Calculated properties

BaYBS4 (space group P21/m) by hybrid DFT (HSE06) -> theoretical least direct gap 2.97 eV, theoretical band gap with spin-orbit coupling 2.76 eV
CsRbGeSe3 (space group C2/m) by r²SCAN+rVV10 -> theoretical least direct gap 1.99 eV
Li11Ti5O16 (space group P-1) by hybrid DFT (HSE06) -> theoretical least direct gap 2.08 eV
Rb2NdYS4 (space group P2/m) by hybrid DFT (HSE06) (remark: 4f levels left out) -> theoretical least direct gap 3.16 eV